DFT results

FeCo₂ in C2/m / r2SCAN+SOC / magnetic anisotropy constant K 0.28 MJ/m³ / magnetocrystalline energy 0.020 meV per magnetic atom / magnetocrystalline anisotropy field μ₀H_A 0.31 T / hardness parameter κ 0.26 / theoretical (BH)_max 485 kJ/m³ / spin part of the magnetisation 2.29 T
alpha-MnTe₂O₅ / r2SCAN+SOC / magnetic anisotropy constant K 0.13 MJ/m³ / magnetocrystalline energy 0.099 meV per magnetic atom